Computed values

When a neutral Yb vacancy defect in C15 YbRh$_2$ (simulation box of 24 atoms) is calculated with PBEsol (remark: doubtful), the D(E) averaged from about 0.4 eV below to about 0.4 eV above E$_F$ is 4.046 states/eV per atom and the total spin moment per cell is 3.54 μB.
When hexagonal U$_2$Co$_3$Si [P6$_3$/mmc] (+1.2% isotropic strain within the (0001) plane) is calculated with BEEF-vdW, the D(E) averaged from about 0.4 eV below to about 0.4 eV above E$_F$ is 1.481 states/eV per atom, the DOS spin polarization near E$_F$ is 23.13 % and the maximum local spin moment is 0.903 μB.
We ran PBEsol+SOC on La2 Mn4 Sn4 Y1 [Immm, #71] (remark: not the ground state) and found that its D(E) averaged from about 0.4 eV below to about 0.4 eV above E$_F$ is 1.012 states/eV per atom, its maximum local spin moment is 3.254 μB and its largest absolute orbital contribution to an atom's magnetic moment is 0.017 μB.
When orthorhombic WRuIr$_2$O$_8$ [Cmm2] (uniaxial strain ε = +1% along [100]) is calculated with SCAN, the D(E) averaged from about 0.4 eV below to about 0.4 eV above E$_F$ is 0.440 states/eV per atom.
When a Zn-on-Al substitution (site 2 of 4) in orthorhombic TiWPt$_2$Al$_4$ [Pmm2] (1/16 substitution) is calculated with r2SCAN, the D(E) averaged from about 0.4 eV below to about 0.4 eV above E$_F$ is 0.502 states/eV per atom.
When famatinite-type Cu$_3$AsSe$_4$ is calculated with OFR2, the D(E) averaged from about 0.4 eV below to about 0.4 eV above E$_F$ is 0.388 states/eV per atom.
We ran LDA on a Mo-on-Cr substitution in MoSi2-type Cr$_2$Al (5.56% Mo doping) and found that its D(E) averaged from about 0.4 eV below to about 0.4 eV above E$_F$ is 0.788 states/eV per atom.
When a Ni-on-Al substitution (8-fold site) in orthorhombic Pd$_5$Al$_3$ [Pbam] (1/12 substitution) is calculated with vdW-DF3-opt1, the D(E) averaged from about 0.4 eV below to about 0.4 eV above E$_F$ is 0.294 states/eV per atom.
When monoclinic Ni$_{17}$PtSi$_6$ [C2] is calculated with PBEsol, the D(E) averaged from about 0.4 eV below to about 0.4 eV above E$_F$ is 0.778 states/eV per atom.
When a neutral Sr-on-Mg antisite (site 1 of 3) in tetragonal SrMg$_6$Al$_2$ [P4/mmm] (simulation box of 72 atoms) is calculated with AM05, the D(E) averaged from about 0.4 eV below to about 0.4 eV above E$_F$ is 0.454 states/eV per atom.
When cubic InFeIr$_2$ [Pm$\bar{3}$m] is calculated with PBEsol, the D(E) averaged from about 0.4 eV below to about 0.4 eV above E$_F$ is 0.796 states/eV per atom, the DOS spin polarization near E$_F$ is -48.13 %, the maximum local spin moment is 3.098 μB and the relative energy E$_{rel}$ (reference: Fm$\bar{3}$m ordering) is -35.72 meV atom⁻¹.
When tetragonal HfCo$_2$Sn [P4$_2$/mmc] (ferromagnetic) is calculated with MVS, the D(E) averaged from about 0.4 eV below to about 0.4 eV above E$_F$ is 0.510 states/eV per atom, the DOS spin polarization near E$_F$ is -0.51 % and the maximum local spin moment is 1.205 μB.
When tetragonal Mg$_6$RhAg [I4/mmm] is calculated with LDA, the D(E) averaged from about 0.4 eV below to about 0.4 eV above E$_F$ is 0.353 states/eV per atom.
We ran PBEsol on Pt3Tl7 [Im-3m] (remark: doubtful) and found that its D(E) averaged from about 0.4 eV below to about 0.4 eV above E$_F$ is 0.326 states/eV per atom.
We ran r2SCAN on orthorhombic MoIr [Pnma] (-3% strain along [001], no Poisson relaxation) and found that its D(E) averaged from about 0.4 eV below to about 0.4 eV above E$_F$ is 0.717 states/eV per atom, its strain energy is 25.36 meV atom⁻¹ and its uniaxial tensile stress (negative in compression) is -18.45 GPa.
We ran PBEsol on orthorhombic Mg$_2$VSb$_3$ [Cmc2$_1$] (at the lattice parameters of Mg$_2$PSb$_3$) and found that its D(E) averaged from about 0.4 eV below to about 0.4 eV above E$_F$ is 0.718 states/eV per atom, its DOS spin polarization near E$_F$ is 21.34 % and its maximum local spin moment is 1.592 μB.